SCAN0 run on MgMnMo2O8 [P2] (remark: another spin order may be lower) finished: magnetic moment = 5.00 μB/formula unit
r2SCAN+rVV10 run on K2SrMgSb2 [Pmc21] finished: magnetic moment = 0.00 μB/formula unit
DFT-r2SCAN run on Co5Pd [C2/m] finished: magnetic moment = 9.82 μB/formula unit
r2SCAN+U run on NaCdMoF6 [P321] (remark: the magnetic order is undecided) finished: magnetic moment = 1.00 μB/formula unit
LDA (VWN) run on MnRuPtNi5 [Immm] (remark: another spin order may be lower) finished: magnetic moment = 6.59 μB/formula unit
DFT-r2SCAN run on trigonal yttrium oxide sulfide finished: magnetic moment = 0.00 μB/formula unit
DFT (LDA) run on CrHf4NbN6 [P-3m1] (remark: another spin order may be lower) finished: magnetic moment = 1.75 μB/formula unit
r2SCAN+rVV10 run on CuAg2P [Cmcm] finished: magnetic moment = 0.00 μB/formula unit
PBE+U run on huntite-type gadolinium ferroborate (remark: in its own antiferromagnetic order) finished: magnetic moment = 0.00 μB/formula unit
DFT-r2SCAN run on CrMnNi4Sn2 [R-3m] finished: magnetic moment = 8.49 μB/formula unit
DFT (LDA) run on MnPtCl6 [R-3] finished: magnetic moment = 0.00 μB/formula unit
r2SCAN+U run on Ba2NiRuO6 [Fm-3m] finished: magnetic moment = 4.0 μB/formula unit
DFT-PBE run on TiSiN [I41md] (remark: another spin order may be lower) finished: magnetic moment = 0.54 μB/formula unit
PBE+U run on Co2SiO5 [Cmc21] finished: magnetic moment = 0.00 μB/formula unit
HISS run on Na2MnGeS4 [I-4] finished: magnetic moment = 0.00 μB/formula unit
DFT-r2SCAN run on Cu3TaPdTe4 [Cm] finished: magnetic moment = 0.00 μB/formula unit
DFT-HSE06 run on Na6LaSb3 [Immm] finished: magnetic moment = 0.00 μB/formula unit
DFT-r2SCAN run on Co3Mo3Pt2 [Pmm2] (remark: another spin order may be lower) finished: magnetic moment = 3.67 μB/formula unit
DFT-r2SCAN run on MgMnPt2 [P4/mmm] finished: magnetic moment = 0.00 μB/formula unit
DFT-r2SCAN run on TlWCl6 [Cm] finished: magnetic moment = 0.00 μB/formula unit
DFT-PBE run on FeSnF4 [Cmmm] (remark: another spin order may be lower) finished: magnetic moment = 4.00 μB/formula unit
DFT-r2SCAN run on Pt2NiSi [Pnma] finished: magnetic moment = 0.00 μB/formula unit
DFT-r2SCAN run on WMn3Ni12 [P4/mmm] finished: magnetic moment = 0.00 μB/formula unit
optB86b-vdW run on Eu3S4 [I-43d] finished: magnetic moment = 19.00 μB/formula unit